tetragonal TaRhNiCu (I-4m2, no. 119) by r2SCAN+rVV10 → unit-cell volume (8 atoms) 105.0 Å³
hexagonal NbRu (P-6m2, no. 187) by LDA → unit-cell volume (Z = 1) 29.88 Å³, volume per atom 14.94 Å³
trigonal Ti2S3Se (P-3m1, no. 164) by r2SCAN+D3(BJ) → unit-cell volume 237.3 Å³, number of atoms in the cell 12
monoclinic Na4MgAl2SnO8 (C2, no. 5) by r2SCAN → unit-cell volume (Z = 6) 992.6 Å³
rhombohedral In4Al3GaS12 (R3, no. 146) by PBE → unit-cell volume (hexagonal axes, 60 atoms) 1209 Å³, volume per atom 20.14 Å³
orthorhombic Ru2CuPtO8 (Immm, no. 71) by PBEsol → unit-cell volume (Z = 2) 248.0 Å³, volume per atom 10.33 Å³
trigonal AlGeSe3 (P-31m, no. 162) by r2SCAN+rVV10 → unit-cell volume (Z = 2) 234.7 Å³, volume per atom 23.47 Å³
orthorhombic Ra2YInO5 (Ima2, no. 46) by PBEsol → unit-cell volume (36 atoms) 658.4 Å³, volume per atom 18.29 Å³
orthorhombic Ta2VCN2 (Amm2, no. 38) by PBE → unit-cell volume 134.7 Å³, number of atoms in the cell 12
trigonal TiVC (P3m1, no. 156) by PBE → unit-cell volume (3 atoms) 35.79 Å³, volume per atom 11.93 Å³
V3W4Mo4 (C2/m) by r2SCAN → unit-cell volume (22 atoms) 331.5 Å³
rhombohedral GeSi3 (R3m, no. 160) by PET-OMat-S (machine-learned potential) → unit-cell volume (hexagonal axes) 253.6 Å³, number of atoms in the cell 12
Cr2S3 (Fddd) by PBE → unit-cell volume 1402 Å³, number of atoms in the cell 80
Ta3Co7MoAl (P3m1) by EAM (force field) → unit-cell volume (Z = 1) 164.1 Å³
Pt2Ga2Al (P-3m1) by PET-OMAD-S (machine-learned potential) → unit-cell volume (Z = 1) 80.40 Å³, volume per atom 16.08 Å³
cubic CaIn2O4 (Fd-3m, no. 227) by HSE06 → unit-cell volume 796.1 Å³, number of formula units Z 8